Simulation summary

Within PBEsol, Ba5P3 (space group P63/mcm, no. 193) is found to have a unit-cell volume (16 atoms) of 550.0 Å³.

Within LAK, HgGeSb2 (space group R-3m, no. 166) is found to have a unit-cell volume (hexagonal axes, 12 atoms) of 337.5 Å³ and a volume per atom of 28.12 Å³.

ZrCeSr2O6 (space group P21/c, no. 14) was studied in r2SCAN, where its unit-cell volume equals 298.2 Å³ and its number of atoms in the cell equals 20.

Within HSE06, ZnLi2Na2TeO6 (space group Fddd, no. 70) is found to have a unit-cell volume of 1007 Å³, a number of atoms in the cell of 96 and a volume per atom of 10.49 Å³.

Within PBEsol, AlHg2CuS4 (space group I-4, no. 82) is found to have a unit-cell volume (16 atoms) of 342.7 Å³.

Within rVV10, TaBiPb2O6 (space group Pmm2, no. 25) is found to have a unit-cell volume of 173.2 Å³ and a number of atoms in the cell of 10.

Within r2SCAN+U, CrNiF4 (space group Cmmm, no. 65) is found to have a unit-cell volume of 146.8 Å³ and a number of atoms in the cell of 12.

GeS2 (space group P42/nmc, no. 137) was studied in PET-OMat-S+D3(BJ) (machine-learned potential), where its unit-cell volume equals 129.4 Å³ and its number of formula units Z equals 2.

Sn2BaP2 (space group R-3m, no. 166) was studied in r2SCAN+rVV10, where its unit-cell volume (hexagonal axes, 15 atoms) equals 411.3 Å³.

Within PET-MAD-S 1.6 (machine-learned potential), Al3PtLa (space group I4mm, no. 107) is found to have a unit-cell volume of 204.1 Å³, a number of atoms in the cell of 10 and a volume per atom of 20.41 Å³.

Within PBEsol, NaMgBiI6 (space group P312) is found to have a unit-cell volume (Z = 1) of 347.1 Å³.

YCN2F (space group Cmcm, no. 63) was studied in r2SCAN, where its unit-cell volume equals 235.0 Å³ and its number of formula units Z equals 4.

C16H16Ag2F6N2O6S4 (space group P-1, no. 2) was studied in r2SCAN+rVV10, where its unit-cell volume equals 568.4 Å³, its number of formula units Z equals 1 and its volume per atom equals 10.93 Å³.

Within r2SCAN, Y4C2SBrCl (space group P63mc, no. 186) is found to have a unit-cell volume (18 atoms) of 403.4 Å³ and a volume per atom of 22.41 Å³.

TaS2 (space group R-3m, no. 166) was studied in r2SCAN+rVV10, where its unit-cell volume (hexagonal axes, Z = 3) equals 178.9 Å³.

Within r2SCAN, Y3Rh2Si3 (space group Cmcm) is found to have a unit-cell volume (Z = 4) of 611.8 Å³.